DFT results

According to PBE, tetragonal CaPbTe$_{2}$ (space group #123) has a unit cell volume of 136.8 Å³ and a number of formula units Z of 1.
According to r2SCAN+SOC, orthorhombic BaZn$_{2}$Al$_{5}$ (space group #71) has a unit cell volume of 319.2 Å³ and a number of atoms in the cell of 16.
According to MACE-MPA-0 (machine-learned potential), tetragonal BaMgCo$_{5}$P$_{2}$ (space group #123) has a unit cell volume of 139.3 Å³ and a number of formula units Z of 1.
At the optPBE-vdW level, orthorhombic Mg$_{2}$GaBiN$_{4}$ (space group #26) shows a unit cell volume of 224.4 Å³ and a number of formula units Z of 2.
At the r2SCAN level, La2Mo3O12 (space group C2/c) shows a unit cell volume (Z = 4) of 1034 Å³.
At the MACE-MPA-0 (machine-learned potential) level, monoclinic Ti$_{3}$NbCN$_{3}$ (space group #8) shows a unit cell volume of 159.1 Å³ and a number of formula units Z of 2.
At the r2SCAN level, monoclinic Ba$_{3}$Zn$_{4}$Si$_{2}$ (space group #12) shows a unit cell volume of 493.2 Å³, a number of formula units Z of 2 and a volume per atom of 27.40 Å³.
At the LDA level, Ge (space group Ia-3) shows a unit cell volume of 334.4 Å³ and a number of atoms in the cell of 16.
According to r2SCAN, orthorhombic Sr$_{2}$Pd$_{3}$ (space group #64) has a unit cell volume (Z = 4) of 468.3 Å³.
At the PBEsol level, orthorhombic Mo$_{6}$BC$_{3}$ (space group #38) shows a unit cell volume of 218.4 Å³, a number of atoms in the cell of 20 and a volume per atom of 10.92 Å³.
According to r2SCAN, Al2Ga2Mn3O12Y (space group C2/m, No. 12) (remark: not the ground state) has a unit cell volume (40 atoms) of 382.9 Å³.
At the r2SCAN level, orthorhombic PrNb$_{3}$O$_{9}$ (space group #33) shows a unit cell volume of 629.2 Å³ and a number of atoms in the cell of 52.
According to r2SCAN-L, orthorhombic GaBAsSb (space group #25) has a unit cell volume (4 atoms) of 82.67 Å³ and a volume per atom of 20.67 Å³.
According to r2SCAN+rVV10, Nb2CoIr5 (space group I4/mmm) has a unit cell volume of 228.7 Å³ and a number of formula units Z of 2.
At the r2SCAN level, trigonal SrAl$_{2}$Ge$_{2}$ (space group #164) shows a unit cell volume (5 atoms) of 115.5 Å³ and a volume per atom of 23.11 Å³.
At the r2SCAN level, Ge3C (space group P-4m2) shows a unit cell volume (Z = 1) of 67.79 Å³.
At the r2SCAN+rVV10 level, orthorhombic GeTaS$_{3}$ (space group #62) shows a unit cell volume (20 atoms) of 459.6 Å³.
According to HSE06, tetragonal ordered Mg$_{0.2}$Hg$_{0.8}$Se (space group #82) has a unit cell volume of 576.4 Å³ and a number of atoms in the cell of 20.
According to PBEsol, chalcopyrite BeSiN$_{2}$ (space group #122) has a unit cell volume of 134.7 Å³ and a number of formula units Z of 4.
According to PBE, monoclinic YSc$_{6}$N$_{7}$ (space group #12) has a unit cell volume (Z = 2) of 336.3 Å³.
At the r2SCANh level, triclinic NaAg$_{7}$B$_{24}$O$_{40}$ (space group #1) shows a unit cell volume of 662.4 Å³ and a number of formula units Z of 1.
According to PBEsol, hexagonal ordered NbAs$_{0.5}$P$_{0.5}$ (space group #187) has a unit cell volume (4 atoms) of 65.30 Å³.
At the PBEsol level, LaYAl2S6 (space group R32) shows a unit cell volume (hexagonal axes) of 584.1 Å³ and a number of formula units Z of 3.
According to r2SCAN, ZnAlSbTe (space group R3m) has a unit cell volume (hexagonal axes) of 348.5 Å³, a number of formula units Z of 3 and a volume per atom of 29.04 Å³.
According to HSE06, Hf2Ti2CN3 (space group P-3m1) has a unit cell volume (Z = 1) of 85.68 Å³.
According to r2SCAN0, CaPtO3 (space group Cmcm) has a unit cell volume of 223.4 Å³ and a number of formula units Z of 4.
According to MACE-MPA-0 (machine-learned potential), monoclinic Sc$_{2}$InN$_{3}$ (space group #12) has a unit cell volume (24 atoms) of 286.4 Å³.
According to r2SCAN+rVV10, triclinic C$_{4}$H$_{6}$O$_{2}$S$_{2}$ (space group #2) has a unit cell volume (Z = 2) of 289.9 Å³.
According to SevenNet-0 (machine-learned potential), monoclinic InGaAlP$_{3}$ (space group #8) has a unit cell volume (Z = 2) of 270.0 Å³.
At the LDA level, hexagonal RbKBa$_{6}$ (space group #187) shows a unit cell volume of 459.0 Å³, a number of formula units Z of 1 and a volume per atom of 57.38 Å³.
According to PET-OMAD-S (machine-learned potential), hexagonal VMoN$_{2}$ (space group #187) has a unit cell volume of 72.87 Å³ and a number of atoms in the cell of 8.
According to r2SCAN, MgScGaS4 (space group Imma) has a unit cell volume of 563.9 Å³, a number of atoms in the cell of 28 and a volume per atom of 20.14 Å³.